Simulation summary

Dy-211 (BaDy2CuO5) by PBE+D3 (remark: in its own antiferromagnetic order; 4f moments left out) → total spin moment 0.00 μB per formula unit
tetragonal BaRu2S2 [No. 139] by r2SCAN → total spin moment 0.00 μB per formula unit
rhombohedral MgGa6SiO12 [No. 148] by r2SCAN → total spin moment 0.00 μB per formula unit
orthorhombic HoNiAl2 [No. 63] by r2SCAN (remark: 4f moments left out) → total spin moment 0.00 μB per formula unit
CaPt3P [P4/nmm] by PBEsol → total spin moment 0.00 μB per formula unit
Ti2CuZn5 [I4/mmm] by r2SCAN → total spin moment 1.99 μB per formula unit
orthorhombic Ta7WBTe [No. 63] by r²SCAN+rVV10 → total spin moment 0.00 μB per formula unit
Rb2Hg3C22 [P2/m] by r2SCAN → total spin moment 0.00 μB per formula unit
BiPtTe [Pca21] by r2SCAN → total spin moment 0.00 μB per formula unit
triclinic GaSe2 [No. 2] by r²SCAN+D4 → total spin moment 0.00 μB per formula unit
tetragonal SmRu2Si2 [No. 139] by LDA (remark: 4f moments left out) → total spin moment 0.00 μB per formula unit
LaLuSi2B2O10 [Pc] by HSE06 → total spin moment 0.00 μB per formula unit